DFT results

| Compound | Symmetry | Case | Method | Result |
|---|---|---|---|---|
| NaNpO(PO4) | C2/c, monoclinic | - | r²SCAN | magnetic moment on the neptunium atom 2.51 μ_B |
| Eu2RhCuIn4 | Amm2, orthorhombic | - | r²SCAN | Eu 5d projected DOS at the Fermi level (states/eV per Eu atom) 0.47; Eu 4f projected DOS at the Fermi level (states/eV per Eu atom) 0.86; Rh 4d projected DOS at the Fermi level (states/eV per Rh atom) 0.48; Cu 3d projected DOS at the Fermi level (states/eV per Cu atom) 0.069; In 5s projected DOS at the Fermi level (states/eV per In atom) 0.052; In 5p projected DOS at the Fermi level (states/eV per In atom) 0.40 |
| NiB4 | R-3m, rhombohedral | (0001) in-plane biaxial strain of +1.6% | GGA-PBEsol | atomic volume 7.4 Å³ per atom |
| Ca4Ru6O19 | I23 | - | r²SCAN with the gap of HSE06, with independent particles | film extinction coefficient at 248 nm 0.96; film n at 248 nm 1.96 |